Simulation summary

DFT-r2SCAN gives Cs4Ca2Cl4IBr3 [Amm2] (-0.5% uniaxial strain along [010]) a strain-induced change in total energy of 0.130 meV/atom and a uniaxial normal stress (compression negative) of -0.157 GPa.